Simulation summary

* NbIrSi (niobium iridium silicide) (space group #216): LDA unit cell volume 201.2 Å³, number of formula units Z 4
* Ba(IO3)2·H2O (space group #15): SCAN unit cell volume 709.0 Å³, number of formula units Z 4
* LuRu2Sb (lutetium ruthenium antimonide) (space group #225): r2SCAN unit cell volume (Z = 4) 270.4 Å³
* K2InBiCl6 (space group R3): BEEF-vdW unit cell volume (hexagonal axes) 1085 Å³, number of formula units Z 3, volume per atom 36.17 Å³
* Mg2HgZn5Se8 (magnesium mercury zinc selenide) (space group #156): PBEsol+D3(BJ) unit cell volume 381.9 Å³, number of formula units Z 1
* PrVO3 (praseodymium vanadium oxide) (space group #221): SevenNet-l3i5 (machine-learned potential) unit cell volume (Z = 1) 61.20 Å³, volume per atom 12.24 Å³
* Tm3Co2Si3 (thulium cobalt silicide) (space group #63): PBE unit cell volume (32 atoms) 559.4 Å³, volume per atom 17.48 Å³
* SnSiGe2 (space group #6): PBE unit cell volume 102.8 Å³, number of formula units Z 1
* ZrHfNi2Ge4 (zirconium hafnium nickel germanide) (space group #99): PBEsol unit cell volume 125.0 Å³, number of formula units Z 1, volume per atom 15.63 Å³
* SiO2 (silica) (space group #12): r2SCAN unit cell volume 146.7 Å³, number of atoms in the cell 18, volume per atom 8.152 Å³
* Cu2NiAl intermetallic (space group #225): EAM (force field) unit cell volume 207.3 Å³, number of formula units Z 4
* IrCoGe4 (space group P4/mmm): vdW-DF3-opt2 unit cell volume (Z = 1) 96.92 Å³, volume per atom 16.15 Å³
* As2Sb2Se3Te3 (space group #8): PBE+D3(BJ) unit cell volume 533.7 Å³, number of formula units Z 2, volume per atom 26.69 Å³
* K2ThWO6 (space group Fm-3m): r2SCAN unit cell volume 604.8 Å³, number of atoms in the cell 40
* Rb2KAlF6 (rubidium potassium aluminum fluoride) (space group #225): r2SCAN unit cell volume 648.4 Å³, number of atoms in the cell 40
* demicheleite-(Br) (bismuth sulfobromide): r2SCAN+D4 unit cell volume 331.9 Å³, number of formula units Z 4, volume per atom 27.66 Å³
* SiSSe (space group #14): PET-OMAD-S+D3(BJ) (machine-learned potential) unit cell volume (Z = 4) 270.9 Å³, volume per atom 22.58 Å³
* geikielite (MgTiO3) (space group R-3): PET-OMat-S (machine-learned potential) unit cell volume (hexagonal axes, Z = 6) 316.5 Å³
* TlBiTe2 (thallium bismuth telluride) (space group #166): vdW-DF2 unit cell volume (hexagonal axes) 484.2 Å³, number of atoms in the cell 12
* Mg2AuAs (magnesium gold arsenide) (space group #225): r2SCAN unit cell volume 295.7 Å³, number of formula units Z 4, volume per atom 18.48 Å³
* TaAgAl2 intermetallic (space group #139): PBE unit cell volume (8 atoms) 134.2 Å³
* In3AlSb4 (space group Amm2): r2SCAN unit cell volume 538.6 Å³, number of formula units Z 2
* ZrCu intermetallic (space group #129): MACE-MPA-0 (machine-learned potential) unit cell volume (Z = 2) 70.24 Å³
* MgTaN2 (magnesium tantalum nitride) (space group #141): r2SCAN+SOC unit cell volume 162.5 Å³, number of formula units Z 4
* ScAlN2 (scandium aluminum nitride) (space group #123): PET-OMAD-S (machine-learned potential) unit cell volume 39.66 Å³, number of atoms in the cell 4
* Ca4GeI5 (space group C2/m): r2SCAN+rVV10 unit cell volume 723.8 Å³, number of atoms in the cell 20, volume per atom 36.19 Å³
* InTaS2 (space group P-6m2): r2SCAN unit cell volume 83.68 Å³, number of atoms in the cell 4
* In2AlSb3 (indium aluminum antimonide) (space group #119): SevenNet-0 (machine-learned potential) unit cell volume (Z = 2) 412.7 Å³
* InAu3 intermetallic (space group #225): OFR2 unit cell volume 290.2 Å³, number of formula units Z 4
* MgZn2Se2Te (space group Cm): PET-OMat-S (machine-learned potential) unit cell volume 320.9 Å³, number of formula units Z 2, volume per atom 26.74 Å³
* Ru (space group Fm-3m): r2SCAN unit cell volume (4 atoms) 54.48 Å³
* Sc2V2C3 (scandium vanadium carbide) (space group #12): r2SCAN unit cell volume (14 atoms) 171.8 Å³